{"formula": "La2 O2 Se1", "sg": "I4/mmm", "case": "temperature: 300", "xc": "r2SCAN", "share of the lattice thermal conductivity that is tunnelling between modes at 300 K by the Boltzmann equation in r2SCAN [%]": 2, "share of the heat-carrying phonons' scattering that is by four-phonon collisions at 300 K by the Boltzmann equation in r2SCAN [%]": 14}
{"formula": "Ruddlesden-Popper Sr2TiO4", "xc": "r2SCAN", "share of the lattice thermal conductivity that is tunnelling between modes at 300 K by the Boltzmann equation in r2SCAN [%]": 8, "ratio of the best direction's lattice thermal conductivity to the worst's at 300 K by the Boltzmann equation in r2SCAN": 1.29, "lattice thermal conductivity in its worst direction at 300 K by the Boltzmann equation in r2SCAN [W/(m K)]": 5.04, "mean width of the phonons, as a share of their frequency, at 300 K by the Boltzmann equation in r2SCAN [%]": 3.6, "lattice thermal conductivity in its best direction at 300 K by the Boltzmann equation in r2SCAN [W/(m K)]": 6.53, "free path beyond which half of the heat is carried at 300 K by the Boltzmann equation in r2SCAN [nm]": 11.6}
{"formula": "corundum-type In2O3", "sg": "R-3c", "xc": "r2SCAN", "share of the lattice thermal conductivity that is tunnelling between modes at 300 K by the Boltzmann equation in r2SCAN [%]": 2, "ratio of the best direction's lattice thermal conductivity to the worst's at 300 K by the Boltzmann equation in r2SCAN": 1.00, "lattice thermal conductivity in its worst direction at 300 K by the Boltzmann equation in r2SCAN [W/(m K)]": 15.95, "mean width of the phonons, as a share of their frequency, in r2SCAN at 300 K [%]": 1.8, "lattice thermal conductivity in its best direction at 300 K by the Boltzmann equation in r2SCAN [W/(m K)]": 15.97, "free path beyond which half of the heat is carried at 300 K by the Boltzmann equation in r2SCAN [nm]": 112.7}
{"formula": "Li2 P1 S4 Tm3", "sg": "P3m1", "xc": "Boltzmann equation in r²SCAN", "share of the lattice thermal conductivity that is tunnelling between modes at 300 K by the Boltzmann equation in r2SCAN [%]": 5, "mean lattice thermal conductivity at 300 K by the Boltzmann equation in r2SCAN [W/(m K)]": 3.39, "ratio of the lattice thermal conductivity in r2SCAN at 300 K in the best direction to that in the worst": 6.5, "lattice thermal conductivity in r2SCAN at 300 K in the worst direction [W/(m K)]": 0.72, "mean width of the phonons, as a share of their frequency, in r2SCAN at 300 K [%]": 4.7}
{"formula": "Ba3SrB8S16", "sg": "P422", "xc": "Boltzmann equation in r²SCAN", "share of the lattice thermal conductivity that is tunnelling between modes at 300 K by the Boltzmann equation in r2SCAN [%]": 4, "mean lattice thermal conductivity at 300 K by the Boltzmann equation in r2SCAN [W/(m K)]": 7.26, "mean width of the phonons, as a share of their frequency, in r2SCAN at 300 K [%]": 1.6}
{"formula": "Ce2 N2 O1", "sg": "P-3m1", "xc": "r2SCAN", "share of the lattice thermal conductivity that is tunnelling between modes at 300 K by the Boltzmann equation in r2SCAN [%]": 8, "ratio of the lattice thermal conductivity in r2SCAN at 300 K in the best direction to that in the worst": 1.0, "lattice thermal conductivity in r2SCAN at 300 K in the worst direction [W/(m K)]": 4.52, "mean width of the phonons, as a share of their frequency, in r2SCAN at 300 K [%]": 3.8, "lattice thermal conductivity in its best direction at 300 K by the Boltzmann equation in r2SCAN [W/(m K)]": 4.69, "free path beyond which half of the heat is carried at 300 K by the Boltzmann equation in r2SCAN [nm]": 10.0}